Computed values

CeCuGe₂ (space group Cmcm, no. 63) by DFT-r2SCAN -> EFG Vzz (Cu) 0.23 ×10²¹ V/m², Cu-site field-gradient asymmetry parameter 0.28, abs(CQ) for Cu 1.24 MHz, highest-frequency Cu NQR line 0.628 MHz
LiMg3(PO4)(P2O7) (space group Pnma) by DFT-r2SCAN -> EFG Vzz (Li) 0.161 ×10²¹ V/m², Li-site field-gradient asymmetry parameter 0.31, abs(CQ) for Li 0.156 MHz, highest-frequency Li NQR line 0.079 MHz
schafarzikite (FeSb₂O₄) by r²SCAN+U -> EFG Vzz (Fe) 18.0 ×10²¹ V/m², Fe-site field-gradient asymmetry parameter 0.32, EFG Vzz (Sb) -37.9 ×10²¹ V/m², Sb-site field-gradient asymmetry parameter 0.14, abs(CQ) for Sb 498 MHz, highest-frequency Sb NQR line 149 MHz
TbPd2Ge2 (space group I4/mmm) by DFT-r2SCAN -> EFG Vzz (Pd) 1.84 ×10²¹ V/m², Pd-site field-gradient asymmetry parameter 0.00, abs(CQ) for Pd 29.4 MHz, highest-frequency Pd NQR line 8.83 MHz, EFG Vzz (Ge) 4.56 ×10²¹ V/m², Ge-site field-gradient asymmetry parameter 0.00
ordered Mg₁.₅Zn₃.₅Al (space group R-3m, no. 166) by DFT-r2SCAN -> EFG Vzz (Al) -1.18 ×10²¹ V/m², Al-site field-gradient asymmetry parameter 0.00, abs(CQ) for Al 4.18 MHz, highest-frequency Al NQR line 1.25 MHz
KLi₂VO₄ (space group I-42m, no. 121) by DFT-r2SCAN -> EFG Vzz (K) 0.24 ×10²¹ V/m², K-site field-gradient asymmetry parameter 0.00, abs(CQ) for K 0.346 MHz, highest-frequency K NQR line 0.173 MHz, EFG Vzz (Li) 0.25 ×10²¹ V/m², Li-site field-gradient asymmetry parameter 0.00
La₃N₂S (space group P-3m1, no. 164) by DFT-r2SCAN -> EFG Vzz (N) 0.45 ×10²¹ V/m², N-site field-gradient asymmetry parameter 0.00, abs(CQ) for N 0.223 MHz, highest-frequency N NQR line 0.168 MHz, EFG Vzz (S) 0.73 ×10²¹ V/m², S-site field-gradient asymmetry parameter 0.00
Ca8PdCu2 (space group Cm) by DFT-r2SCAN -> EFG Vzz (Pd) 1.74 ×10²¹ V/m², Pd-site field-gradient asymmetry parameter 0.43, abs(CQ) for Pd 27.8 MHz, highest-frequency Pd NQR line 8.06 MHz, EFG Vzz (Cu) -3.36 ×10²¹ V/m², Cu-site field-gradient asymmetry parameter 0.61
ZrF₄·3H₂O (space group P2₁/c, no. 14) by r²SCAN+rVV10 -> EFG Vzz (Zr) 7.28 ×10²¹ V/m², Zr-site field-gradient asymmetry parameter 0.96, abs(CQ) for Zr 31.0 MHz, highest-frequency Zr NQR line 8.25 MHz
In₂SnBr₂Cl₂ (space group C2/m, no. 12) by r²SCAN+rVV10 -> EFG Vzz (In) 4.39 ×10²¹ V/m², In-site field-gradient asymmetry parameter 0.55, abs(CQ) for In 82.0 MHz, highest-frequency In NQR line 13.3 MHz, EFG Vzz (Sn) 3.35 ×10²¹ V/m², Sn-site field-gradient asymmetry parameter 0.73
Zr₅Ru₄Zn (space group P4/mmm, no. 123) by DFT-r2SCAN -> EFG Vzz (Zn) 3.34 ×10²¹ V/m², Zn-site field-gradient asymmetry parameter 0.00, abs(CQ) for Zn 9.84 MHz, highest-frequency Zn NQR line 2.95 MHz
Pd₃CuAg (space group P-1, no. 2) by DFT-r2SCAN -> EFG Vzz (Cu) 1.02 ×10²¹ V/m², Cu-site field-gradient asymmetry parameter 0.15, abs(CQ) for Cu 5.44 MHz, highest-frequency Cu NQR line 2.73 MHz, EFG Vzz (Ag) 1.09 ×10²¹ V/m², Ag-site field-gradient asymmetry parameter 0.63
YPt2 (space group Fd-3m) by DFT-r2SCAN -> EFG Vzz (Y) 0.00 ×10²¹ V/m²
MnIn₃Br₅ (space group I4/mcm, no. 140) by r²SCAN+U+rVV10 -> EFG Vzz (Mn) -1.76 ×10²¹ V/m², Mn-site field-gradient asymmetry parameter 0.00, abs(CQ) for Mn 14.0 MHz, highest-frequency Mn NQR line 4.20 MHz
Sr₂PtAg₂ (space group Cmcm, no. 63) by DFT-r2SCAN -> EFG Vzz (Sr) 5.54 ×10²¹ V/m², Sr-site field-gradient asymmetry parameter 0.56, abs(CQ) for Sr 40.9 MHz, highest-frequency Sr NQR line 6.64 MHz
YPt₃Si (space group I4mm, no. 107) by DFT-r2SCAN -> EFG Vzz (Y) 4.30 ×10²¹ V/m², Y-site field-gradient asymmetry parameter 0.00, EFG Vzz (Si) -3.15 ×10²¹ V/m², Si-site field-gradient asymmetry parameter 0.00
AgB₄O₆F (space group C2, no. 5) by DFT-r2SCAN -> EFG Vzz (Ag) 8.26 ×10²¹ V/m², Ag-site field-gradient asymmetry parameter 0.34, EFG Vzz (F) 15.3 ×10²¹ V/m², F-site field-gradient asymmetry parameter 0.08
Y6Te2S (space group C2/m) by r²SCAN+rVV10 -> EFG Vzz (Te) -9.40 ×10²¹ V/m², Te-site field-gradient asymmetry parameter 0.25, EFG Vzz (S) -1.26 ×10²¹ V/m², S-site field-gradient asymmetry parameter 0.78, abs(CQ) for S 2.11 MHz, highest-frequency S NQR line 1.16 MHz
ZrTiMoO₆ (space group Pc, no. 7) by r²SCAN+U -> EFG Vzz (Zr) 6.93 ×10²¹ V/m², Zr-site field-gradient asymmetry parameter 0.28, abs(CQ) for Zr 29.5 MHz, highest-frequency Zr NQR line 8.71 MHz, EFG Vzz (Ti) 2.33 ×10²¹ V/m², Ti-site field-gradient asymmetry parameter 0.46
C₁₂H₁₃O₉Rb (space group P-1, no. 2) by r²SCAN+rVV10 -> EFG Vzz (Rb) 4.84 ×10²¹ V/m², Rb-site field-gradient asymmetry parameter 1, abs(CQ) for Rb 15.6 MHz, highest-frequency Rb NQR line 9.03 MHz
Ta3CS3 (space group P21/m) by DFT-r2SCAN -> EFG Vzz (C) 0.39 ×10²¹ V/m², C-site field-gradient asymmetry parameter 0.45
Hf₄PdAl (space group I422, no. 97) by DFT-r2SCAN -> EFG Vzz (Hf) -12.3 ×10²¹ V/m², Hf-site field-gradient asymmetry parameter 0.63, abs(CQ) for Hf 1004 MHz, highest-frequency Hf NQR line 206 MHz, EFG Vzz (Pd) -0.51 ×10²¹ V/m², Pd-site field-gradient asymmetry parameter 0.00
Ca₂Au₂In (space group P4/mbm, no. 127) by DFT-r2SCAN -> EFG Vzz (Ca) 1.64 ×10²¹ V/m², Ca-site field-gradient asymmetry parameter 0.19, abs(CQ) for Ca 1.62 MHz, highest-frequency Ca NQR line 0.346 MHz, EFG Vzz (In) 8.30 ×10²¹ V/m², In-site field-gradient asymmetry parameter 0.00
La5CoRe3O16 (space group P-1) by r²SCAN+U -> EFG Vzz (Co) -9.65 ×10²¹ V/m², Co-site field-gradient asymmetry parameter 0.82, abs(CQ) for Co 98.0 MHz, highest-frequency Co NQR line 19.5 MHz